Zn in Al24Ga12N36; HSE06 level and multiphonon plus radiative capture, with detailed balance; DLTS peak temp. 330 K